Computed values

With HSE06 hybrid DFT, we obtain for the vacancy-H pair (V(O)–H(i)) in rock salt MgO (remark: the atom fills the vacancy) a net magnetic moment of the defect with charge +1 of 0 μB. With HSE06 hybrid DFT, we obtain for Bi on Si's site next to Sn on Si's site in diamond cubic Si (space group Fd-3m) a net magnetic moment of the defect with charge +1 of 0 μB. With HSE06 hybrid DFT, we obtain for the C-Mg pair (C(N)–Mg(Al)) in w-AlN (remark: another spin is within 0.1 eV) a net magnetic moment of the defect with charge 0 of 2 μB.